Simulation summary

Q: What does HSE06 give for the (10-1) KMnF₄·H₂O surface (space group C2/c) (H-terminated, with HO beneath, from the bulk band edges)?
A: The surface ionization energy is 7.35 eV.

Q: What does HSE06 give for Ti4Pd3Au (space group Pm) (remark: doubtful)?
A: The formation energy is -0.56 eV/atom.

Q: What does r2SCAN+U give for CoCuLiF₆ (space group P4₂nm)?
A: The magnetic moment is 0.00 μB/atom.

Q: What does r2SCAN give for CuRhTa₂ (space group P4mm)?
A: The wavelength (dip in reflectance) is 620 nm and the reflectance (dip in reflectance) is 47 %.

Q: What does r2SCAN give for Fe₂Y₃B₂N₃ (space group I4/mmm)?
A: The nearest neighbours (B–N) is 1.47 Å, the nearest neighbours (Fe–B) is 2.18 Å and the nearest neighbours (Y–N) is 2.35 Å.

Q: What does r2SCAN give for Ca₂Ge₃ (space group Cmcm)?
A: The plasma frequency is 3.48 eV, the rms Fermi velocity is 5.74 ×10⁵ m/s, the resistivity times mean free path is 25.4 ×10⁻¹⁶ Ω m², the lowest plasma frequency is 2.55 eV, the highest plasma frequency is 4.14 eV and the resistivity times mean free path along best axis is 18.8 ×10⁻¹⁶ Ω m².

Task: estimate the r2SCAN result for Ru₅NiTa₆ (space group Immm).
Answer: calculated band gap with spin-orbit coupling 0.00 eV

Q: What does r2SCAN+D4 give for AgCuB₂S₄ (space group I-4) (-1.2% biaxial strain in the (100) plane)?
A: The volume is 14.8 Å³/atom.

Q: What does r2SCAN give for AuNa₂P (space group Cmcm)?
A: The energy above hull is 0.0 meV/atom, the cohesive energy is 2.81 eV/atom, the density is 5.33 g/cm³ and the formation energy with spin-orbit coupling is -0.576 eV/atom.

Q: What does GFN1-xTB (tight binding) give for CGe₂Si₅ (space group I-42m)?
A: The lowest optical phonon at the zone centre (negative if imaginary) is 134.9 cm⁻¹.

Task: estimate the r2SCAN+rVV10 result for ordered K₀.₅Na₀.₅Br (space group R-3m).
Answer: energy above hull 13 meV/atom, cohesive energy 3.13 eV/atom and density 3.06 g/cm³

Q: What does r2SCAN+rVV10 give for face-centered cubic Pt(110)/body-centered cubic W(111), fit 4?
A: The work of separation is 6.34 J/m², the shortest distance across is 2.55 Å and the contact potential is 1.19 eV.

Q: What does HSEsol give for AuNiTi₂ (space group P4mm)?
A: The lowest optical phonon at the zone centre (negative if imaginary) is 134.4 cm⁻¹.

Task: estimate the r2SCAN result for Cr₄AuS₈ (space group F-43m).
Answer: colour CIELAB (L*) 60, colour CIELAB (a*) -3, colour CIELAB (b*) -9 and colour CIELAB (C*) 9

Q: What does r2SCAN give for the (100) surface of MgAl2S4 (space group Pnma) (ending in Mg over 2 S)?
A: The surface energy is 0.58 J/m2.

Q: What does r2SCAN+U give for Ba₂Cu₇As₆O₂₄ (space group P-1)?
A: The nearest neighbours (As–O) is 1.66 Å, the nearest neighbours (Cu–O) is 1.90 Å and the nearest neighbours (Ba–O) is 2.61 Å.

Q: What does HSE06 give for a C atom occupying an O lattice site in Mg₃TeO₆ (space group R-3) (site 18f at 0.03 0.2 0.4) (remark: further charges may be stable)?
A: The transition level above valence band (+4/+2) is 1.61 eV, the transition level below conduction band (+4/+2) is 3.49 eV, the transition level above valence band (+2/+1) is 2.60 eV, the transition level below conduction band (+2/+1) is 2.50 eV, the transition level above valence band (+1/0) is 3.83 eV and the transition level below conduction band (+1/0) is 1.27 eV.

Task: estimate the r2SCAN+rVV10 result for InLa₂K₃S₆ (space group C2/m).
Answer: electron density of states mass 2.1 m_e, effective density of conduction states at 300 K 7.8e+19 per cm³, distance to the next conduction band 0.91 eV, hole mass 2.5 m_e, hole density of states mass 3.4 m_e and effective density of valence states at 300 K 1.6e+20 per cm³

Task: estimate the PET-OMat-S (machine-learned potential) result for Sn₄TiZr₄Sc (space group P4/m).
Answer: bulk modulus 99 GPa

Q: What does r2SCAN-L give for Pt₃Ir (space group P4/nmm) (remark: doubtful: it includes the strain energy of another functional's geometry)?
A: The formation energy is 0.03 eV/atom.

Task: estimate the PBEsol result for Mn5CoZn4 (space group P4/mmm).
Answer: formation energy 0.09 eV/atom

Task: estimate the WC result for Cu2Ni2InSb (space group Imm2) (1 + 1 superlattice) (remark: doubtful: it includes the strain energy of another functional's geometry).
Answer: formation energy 0.03 eV/atom

Task: estimate the r2SCAN+rVV10 result for Pt₃Sb₄Te₂ (space group P31m).
Answer: formation energy -0.38 eV/atom

Task: estimate the r2SCAN result for Ag₂Te₂O₇ (space group Imma).
Answer: formation energy -0.77 eV/atom

Q: What does HSE06 give for the (001) RhMgSr₂O₆ surface (space group I4/m) (MgRhO₄-terminated, with Sr₂O₂ beneath, from the bulk band edges)?
A: The surface ionization energy is 6.73 eV.

Q: What does HSE06 give for Cl on O's site in MgSeO3 (space group Pnma) (site 8d at 0.18 0.08 0.36)?
A: The transition level above valence band (+1/0) is 2.95 eV, the transition level below conduction band (+1/0) is 2.66 eV, the transition level above valence band (0/-1) is 4.09 eV and the transition level below conduction band (0/-1) is 1.53 eV.

Task: estimate the r2SCAN with spin–orbit coupling result for CaLaBiTe (space group R3m) (remark: The undoped crystal's own electrons and holes change the coefficient by 10 μV/K or more up to 10¹⁹ per cm³ at 300 K, up to 10¹⁹ at 600 K and up to 10²⁰ at 900 K, and the second set's often at heavier doping and lower temperature too. Those values, of which some even have their sign reversed, hang on the gap, and on giving electrons and holes the same relaxation time. r2SCAN usually makes a gap too narrow. HSE06 gives these bands a gap of 0.14 eV).
Answer: undoped Seebeck coefficient (a, 300 K) -101 μV/K, undoped Seebeck coefficient (a, 600 K) -95 μV/K, undoped Seebeck coefficient (a, 900 K) -91 μV/K, undoped Seebeck coefficient (c, 300 K) -170 μV/K, undoped Seebeck coefficient (c, 600 K) -128 μV/K and undoped Seebeck coefficient (c, 900 K) -115 μV/K

Q: What does r2SCAN give for NaLi3Pa2S6 (space group C2/m)?
A: The formation energy is -1.69 eV/atom.

Task: estimate the PBEsol result for GaAuZr (space group P6₃/mmc).
Answer: calculated band gap 0.00 eV

Task: estimate the HSE06 on a learned potential's paths result for O vacancy hopping in ordered Hf₀.₈₇₅Zr₀.₁₂₅O₂ (space group I-4m2) (ion charge: -2, path: the easiest).
Answer: migration barrier 0.30 eV

Task: estimate the r2SCAN result for InRuZrSc (space group P4mm).
Answer: elastic constant (C11) 237 GPa, elastic constant (C12) 51.8 GPa, elastic constant (C13) 86.4 GPa, elastic constant (C33) 138 GPa, elastic constant (C44) 67.6 GPa and elastic constant (C66) 66.6 GPa

Q: What does r2SCAN+U+rVV10 give for NiOBr (space group P4/nmm)?
A: The magnetic moment is 0.00 μB/atom.